Calculated properties

Q: What does r2SCAN+rVV10 give for cesium rubidium tungsten sulfide (CsRbWS4) (P21/m)?
A: The density of states effective mass for electrons is 4.8 m0, the conduction band effective density of states N_c at 300 K is 2.6e+20 cm⁻³, the spacing of the two lowest CBs is 0.00 eV, the hole effective mass is 1.6 m0, the valence-band density-of-states effective mass is 3.2 m0 and the valence band effective density of states N_v at 300 K is 1.4e+20 cm⁻³.